DFT results

r2SCAN+rVV10 with HSE06 band edges predicts that barium hydride (100) (Pnma)/potassium zinc fluoride (100) (Pm3̄m) has a VBM of BaH₂ relative to KZnF₃ of 2.27 eV.

r2SCAN+rVV10 gives CaLa3Y3Se8 (R-3m) a formation enthalpy of -2.23 eV per atom.

r2SCAN+rVV10 predicts that a film of V₃Sn(110) (Pm3̄n) on nickel subsulfide (011̄2) (R32) has a W_sep of 4.55 J m⁻², a minimum distance across the interface d_min of 2.25 Å and a contact potential across the interface of -1.22 eV.

r²SCAN predicts that fluor-topaz (Al₂SiO₄F₂) has a m_e* (DOS) of 0.46 m0, an effective density of states at the conduction band edge at 300 K of 7.8e+18 per cm³, an energy of the next conduction band above the lowest one of 1.85 eV, an effective mass of holes of 2.9 m0, a density of states effective mass of holes of 3.3 m0 and a valence band effective density of states N_v at 300 K of 1.5e+20 per cm³.

r²SCAN predicts that orthorhombic Ti₂BeB₃ (No. 25) has a mass per unit volume of 4.19 g/cm^3, a formation energy ΔE_cp relative to the most competing phases of 46 meV atom⁻¹, a cohesive energy E_c of 6.13 eV per atom and a DOS at the Fermi level of 0.25 per eV per atom.

HSE06 + SOC predicts that n-type conduction in tetragonal Ta₂Rh₂GaSb (No. 122) has a thermopower at 300 K for a doping level of 1e+18 cm⁻³ of -439 μV K⁻¹, a thermopower at 300 K for a doping level of 1e+19 cm⁻³ of -253 μV K⁻¹, a thermopower at 300 K for a doping level of 1e+20 cm⁻³ of -104 μV K⁻¹ and a thermopower at 300 K for a doping level of 1e+21 cm⁻³ of -24 μV K⁻¹.

r2SCAN shifted to the HSE06 gap + SOC gives monoclinic Ba₂ZnBiP (No. 11) a theoretical onset–gap separation (E_onset − E_gap) of 0.29 eV, an optical absorption edge at 10 μm⁻¹ (direct transitions only) of 1.44 eV, a direct-transition absorption coefficient α(589 nm) of 33 per μm and an ideal PCE at 0.5 μm absorber thickness (direct transitions only) of 17.6 %.

r2SCAN + SOC predicts that orthorhombic BaSrSiO₄ (No. 19) has a r2SCAN+SOC band gap of 5.72 eV.

r²SCAN gives orthorhombic SrBeHf₂N₄ (No. 63) an electronic band gap at the r2SCAN level without SOC of 1.00 eV.

HSE gives Heusler MgPd₂In a D(E) averaged from about 0.2 eV below to about 0.2 eV above E_F of 0.311 states/eV per atom and an average Fermi velocity of 11.63 10⁵ m/s.

r2SCAN + SOC predicts that rhombohedral K₂CaHgCl₆ (No. 146) has a magnitude of the valence-band spin splitting of 0.00 meV and a magnitude of the conduction-band spin splitting of 0.00 meV.

PET-OMAD-S+D3(BJ) (machine-learned potential) predicts that monoclinic Mg₂TeS (No. 8) has a mean atomic volume of 25.2 Å³/atom.

r2SCAN+rVV10 predicts that WMoSe4 (P-6m2) (at 600 K) has a 3rd-order/2nd-order force ratio in percent for thermal displacements with classical statistics of 17, a four-phonon share of heat-carrying phonon scattering in per cent of 6 and a coherence contribution to lattice thermal conductivity in percent of 0.00.

r²SCAN gives monoclinic La₅TaN₆ (No. 12) a C46 of -0.4 GPa.

r2SCAN+rVV10 gives (H3O)F (Pnma) a ratio of bulk modulus to shear modulus of 1.73, a longitudinal sound velocity of 4.63 km/s, a speed of sound (transverse waves) of 2.64 km/s, a mean sound velocity v_m of 2.94 km/s, a θ_Debye of 452 K and a κ_min of 1.5 W/(m K).

r²SCAN predicts that orthorhombic K₃H₂F (No. 71) (at 3 GPa) (remark: without LO-TO splitting) has a highest Γ-point phonon frequency of 803 cm⁻¹.